First-principles data

compound, symmetry, case, method, result
cubic MnCo₃N, "Pm3̄m, No. 221", -, DFT (r2SCAN), modulus of rigidity (G) 121 GPa; elastic modulus (E) 306 GPa; Poisson's ratio 0.27; density ρ 7.76 g/cm^3; bulk modulus −V(∂P/∂V) 219 GPa; elastic anisotropy index Aᵁ 0.11
orthorhombic HfTiZn₃, "Cmcm, No. 63", -, DFT (r2SCAN), ρλ figure of merit along the worst transport axis 34.4 ×10⁻¹⁶ Ω m²; current spin polarisation P 7 %
tetragonal Mg₃BN₃ (magnesium boronitride), "P4/mmm, No. 123", +1.6% biaxial strain in the (001) plane, AM05, calculated band gap Eg 0.2 eV
rhombohedral Ca₂Zr₃C₂O₃, "R3̄m, No. 166", -, DFT (r2SCAN), density ρ 5.38 g/cm^3; energy above the lowest-energy combination of other phases 12 meV per atom; cohesive energy (E_coh) 6.79 eV atom⁻¹; DOS(EF) 0.13 per eV per atom
A-site-ordered perovskite HoCu₃Fe₄O₁₂, "Im3̄, No. 204", -, r2SCAN+U, number of 2p electrons per oxygen atom in filled states 5.1; centre of gravity of the occupied O 2p states with respect to the top of the valence band -3.06 eV
orthorhombic C₄H₆ClN₃O₅, "Pca2₁, No. 29", -, r2SCAN+rVV10, number of 2p electrons per carbon atom in filled states 2.4; centre of gravity of the occupied C 2p states with respect to the top of the valence band -5.63 eV; number of 1s electrons per hydrogen atom in filled states 0.5; centre of gravity of the occupied H 1s states with respect to the top of the valence band -7.09 eV; number of 2p electrons per oxygen atom in filled states 4.7; centre of gravity of the occupied O 2p states with respect to the top of the valence band -3.04 eV
SiGe (001)/YRh₂ interface, -, -, DFT (r2SCAN), interfacial energy σ -0.40 J/m^2
rhombohedral SrZrO₃ (strontium zirconium oxide), "R3̄c, No. 167", -, hybrid DFT (HSE06), calculated Eg^dir 5.37 eV; calculated fundamental gap including spin–orbit effects 5.24 eV
cubic Na₆TlCl₈, "Fm3̄m, No. 225", -, hybrid DFT (HSE06), calculated band gap Eg 0.7 eV
tetragonal Hf₅Cu₃, "P4/mmm, No. 123", -, DFT (r2SCAN), C11 203 GPa; C12 72.9 GPa; C13 103 GPa; C33 173 GPa; C44 67.0 GPa; C66 51.8 GPa
Lu4Zr3O12, P-1, -, DFT (r2SCAN), average volume of lutetium atoms by Bader partitioning 11.7 Å3; average volume of zirconium atoms by Bader partitioning 10.3 Å3; average volume of oxygen atoms by Bader partitioning 13.7 Å3
cubic CsRbTe, "F4̄3m, No. 216", -, hybrid DFT (HSE06), volume 56 Å3/atom